First-principles data

Er₂SiO₄S (Cmce)
functional: DFT-r2SCAN
one-dimensional rms displacement of Er atoms at 298 K: 0.067 angstrom
one-dimensional rms displacement of Si atoms at 298 K: 0.059 angstrom
one-dimensional rms displacement of O atoms at 298 K: 0.080 angstrom
one-dimensional rms displacement of S atoms at 298 K: 0.077 angstrom

ordered AgIn₀.₅Ga₀.₅Te₂ (I4̄)
functional: r2SCAN+rVV10
one-dimensional rms displacement of Ag atoms at 298 K: 0.178 angstrom
one-dimensional rms displacement of In atoms at 298 K: 0.133 angstrom
one-dimensional rms displacement of Ga atoms at 298 K: 0.126 angstrom
one-dimensional rms displacement of Te atoms at 298 K: 0.131 angstrom

α-triphosphorus pentanitride (C2/c)
functional: DFT-r2SCAN
one-dimensional rms displacement of P atoms at 298 K: 0.057 angstrom
one-dimensional rms displacement of N atoms at 298 K: 0.089 angstrom

CuAu-ordered copper aluminum disulfide
functional: DFT-r2SCAN
one-dimensional rms displacement of Cu atoms at 298 K: 0.120 angstrom
one-dimensional rms displacement of Al atoms at 298 K: 0.090 angstrom
one-dimensional rms displacement of S atoms at 298 K: 0.089 angstrom

elpasolite Cs₂NaScF₆ (Fm3̄m)
functional: DFT-r2SCAN
one-dimensional rms displacement of Cs atoms at 298 K: 0.116 angstrom
one-dimensional rms displacement of Na atoms at 298 K: 0.124 angstrom
one-dimensional rms displacement of Sc atoms at 298 K: 0.093 angstrom
one-dimensional rms displacement of F atoms at 298 K: 0.126 angstrom

α-mercurous molybdate
functional: r2SCAN+rVV10
one-dimensional rms displacement of Hg atoms at 298 K: 0.125 angstrom
one-dimensional rms displacement of Mo atoms at 298 K: 0.093 angstrom
one-dimensional rms displacement of O atoms at 298 K: 0.120 angstrom

BaAuSeF (Cmme)
functional: DFT-r2SCAN
one-dimensional rms displacement of Ba atoms at 298 K: 0.108 angstrom
one-dimensional rms displacement of Au atoms at 298 K: 0.143 angstrom
one-dimensional rms displacement of Se atoms at 298 K: 0.121 angstrom
one-dimensional rms displacement of F atoms at 298 K: 0.122 angstrom

aluminogermanate sodalite Li₄Al₃Ge₃O₁₂I
functional: DFT-r2SCAN
one-dimensional rms displacement of Li atoms at 298 K: 0.125 angstrom
one-dimensional rms displacement of Al atoms at 298 K: 0.080 angstrom
one-dimensional rms displacement of Ge atoms at 298 K: 0.077 angstrom
one-dimensional rms displacement of O atoms at 298 K: 0.096 angstrom
one-dimensional rms displacement of I atoms at 298 K: 0.141 angstrom

Te4O9 (R-3)
functional: r2SCAN+rVV10
one-dimensional rms displacement of Te atoms at 298 K: 0.081 angstrom
one-dimensional rms displacement of O atoms at 298 K: 0.101 angstrom

La₂ScVO₆ (P2₁/c)
functional: r2SCAN+U
one-dimensional rms displacement of La atoms at 298 K: 0.072 angstrom
one-dimensional rms displacement of Sc atoms at 298 K: 0.061 angstrom
one-dimensional rms displacement of V atoms at 298 K: 0.057 angstrom
one-dimensional rms displacement of O atoms at 298 K: 0.083 angstrom

manganese(III) sulfate (R3̄)
functional: r2SCAN+U
one-dimensional rms displacement of Mn atoms at 298 K: 0.080 angstrom
one-dimensional rms displacement of S atoms at 298 K: 0.081 angstrom
one-dimensional rms displacement of O atoms at 298 K: 0.110 angstrom

BaSr₂Te₃ (P3̄m1)
functional: r2SCAN+rVV10
one-dimensional rms displacement of Ba atoms at 298 K: 0.108 angstrom
one-dimensional rms displacement of Sr atoms at 298 K: 0.109 angstrom
one-dimensional rms displacement of Te atoms at 298 K: 0.107 angstrom